Crystal & Symmetry & System & Theory & Result \\
\hline
tetragonal CsRb2TaPo4 & I-42m, #121 & - & r2SCAN+rVV10 & cohesive energy 3.27 eV/atom; density 6.02 g/cm³; formation energy with spin-orbit coupling -0.634 eV/atom \\
monoclinic strontium iron oxide (SrFe2O4) & P21, #4 & element: Fe & PBEsol+U+V (U and V by linear response) & largest moment of an atom by PBEsol+U+V 3.57 μB \\